DFT results

According to r2SCAN+rVV10, Ba2GaSnN (P21/m) has an electrons per atom (filled shells, Sn 5s) of 1.5, a band centre from the Fermi level (filled shells, Sn 5s) of -6.90 eV, an electrons per atom (filled shells, Sn 5p) of 3.5, a band centre from the Fermi level (filled shells, Sn 5p) of -1.46 eV, an electrons per atom (filled shells, N 2p) of 4.5 and a band centre from the Fermi level (filled shells, N 2p) of -2.34 eV.
At the DFT-r2SCAN level, Li3Sc(BO3)2 (P21/c) (remark: without LO-TO splitting) shows a highest zone-center phonon frequency of 1345 cm⁻¹.
According to DFT-r2SCAN, SrCu2Sn2 (P4/nmm) has a calculated band gap of 0.00 eV.
At the DFT-r2SCAN level, La2Rh4PdAs3 (P-4m2) shows a formation energy of -0.94 eV per atom.
At the r2SCAN+rVV10 level, W3MoSe4S4 (P3m1) shows a bulk modulus of 56 GPa.
According to DFT-PBEsol, a N-on-S substitution (site 2 of 3) in KCeSiS4 (P21/m) (6.25% N) has a net spin moment of the cell of 3 μB and a largest spin moment on one atom of 0.843 μB.
According to r2SCAN+rVV10, PbO (Pmn21) (at 300 K) has a median speed (heat carriers along the best direction) of 1.9 km/s and a median lifetime (heat carriers along the best direction) of 6.7 ps.
At the r2SCAN+rVV10 level, C14H17ClO3S (P21) shows an electron mass (along b) of 15 m_e and an electron mass (along a) of 17 m_e.
According to r2SCAN with HSE06 band edges, NiSi/GaP(110) (remark: this method failed a lab check: a barrier's change between two contacts on one III–V crystal; this method failed a lab check: a barrier's change between two nitrides or other such compounds on Si or Ge) has an electron barrier of 1.19 eV and a hole barrier of 1.04 eV.
At the DFT-HSE06 level, silver(I) hexafluorophosphate (R-3m) shows an electronic permittivity of 2.18, a refractive index of 1.48, a birefringence of 0.025, a reflectance below the gap of 0.037 and an electronic polarisability of 6.16 Å³ per formula unit.
At the r2SCAN+D3(BJ) level, CdI2-type hafnium(IV) selenide (-2.4% uniaxial strain along [11-20]) shows an energy relative to the unstrained cell of 5.867 meV/atom and a uniaxial stress, positive in tension of -3.112 GPa.
According to DFT-r2SCAN, NaLiF2 (R-3m) has a formation energy of -3.02 eV per atom.
According to DFT-HSE06, a Cu monovacancy in CaCuP (P63/mmc) has a transition level above valence band (0/-1) of 0.01 eV and a transition level below conduction band (0/-1) of 0.40 eV.
At the DFT-r2SCAN level, Cs2BeSi (Cmcm) shows a hole mass (harmonic mean over directions) of 0.494 m_e.
According to DFT-r2SCAN, Mg2LaSi2 (P4/mmm) has a lattice constant a of 4.313 Å, a lattice constant c of 5.815 Å, a density of 3.740 g/cm³ and a mean distance to the nearest neighbour of 2.688 Å.
According to r2SCAN+rVV10, ordered MgTe0.5S0.5 (P3m1) has a calculated non-polar reference's band gap of 2.11 eV.
At the DFT-r2SCAN level, Ba8Au2Sb (Cm) shows a formation energy of -0.53 eV per atom.
At the r2SCAN+U+rVV10 level, CsBiMn2I8 (R-3) shows a volume of 42.0 Å³ per atom.
According to DFT-r2SCAN, FeHf2ZrN5 (P1) has a density of 8.67 g/cm³, an energy above competing phases of 69 meV/atom and a cohesive energy of 6.63 eV/atom.
At the DFT-r2SCAN level, ordered Zr0.5Ti1.5Mn (P4/mmm) shows an electrons per atom (filled shells, Zr 4d) of 3.3, a band centre from the Fermi level (filled shells, Zr 4d) of -1.33 eV, an electrons per atom (filled shells, Ti 3d) of 2.9, a band centre from the Fermi level (filled shells, Ti 3d) of -1.64 eV, an electrons per atom (filled shells, Mn 3d) of 6.0 and a band centre from the Fermi level (filled shells, Mn 3d) of -1.61 eV.
According to r2SCAN+rVV10 with HSE06 band edges, cubic ZrRh3(111) on tetragonal BaCu2O2(100) (remark: this method failed a lab check: a barrier's change between two metals on one substrate) has an electron barrier of 0.512 eV and a hole barrier of 2.07 eV.
At the DFT-r2SCAN level, SrMgPd (Pnma) shows a states at the Fermi level of 0.40 per eV per atom.
According to r2SCAN+rVV10 with HSE06 band edges, cubic LuMg(100) on tetragonal BaWO4(001) (remark: this method failed a lab check: a barrier's change between two metals on one substrate) has an electron barrier of 0.74 eV and a hole barrier of 5.48 eV.
According to r2SCAN+rVV10, Tl4PaU3S12 (Im-3m) has an energy above hull of 51 meV/atom, a cohesive energy of 4.80 eV/atom, a density of 6.42 g/cm³ and a formation energy with spin-orbit coupling of -1.214 eV/atom.
At the DFT-r2SCAN level, a TaRhCu(001) slab (Imm2) shows a surface energy of 2.44 J/m².
At the DFT-r2SCAN level, a neutral Ni vacancy in NiRu (Pmmn) shows a change of the net moment by a vacancy of 1.12 μB.
According to DFT-HSE06, B2NP (Pmc21) (-2.4% biaxial strain in the (100) plane) has a calculated smallest direct gap of 1.679 eV.
According to DFT-HSE06, the (011) surface of Sb4Se3S3 (Pmc21) (ending in S over S, from the bulk band edges) has a surface electron affinity of 4.74 eV.
According to DFT-HSE06, Cs2SeTeS (Cc) has a mean distance from S to its nearest neighbour of 2.210 Å and a mean distance from Te to its nearest neighbour of 2.585 Å.
According to RPBE, a Heusler Co2MnGa(110) slab (Fm-3m) (remark: on (110)) has a barrier to splitting gaseous H2S in RPBE of 0.00 eV.
At the DFT-r2SCAN level, Ir4GeSi3 (Pm) shows a unscreened plasma energy of free electrons of 4.32 eV, a least unscreened plasma energy over polarisations of 2.36 eV, a lowest plasmon of 22.52 eV, a sunlight absorbed by an opaque piece of 55 %, a daylight through a 10 nm film of 39 % and a width of hyperbolic range of 0.52 eV.
According to r2SCAN+rVV10, C9H20Br5N (I-4) has a formation energy of -0.16 eV per atom.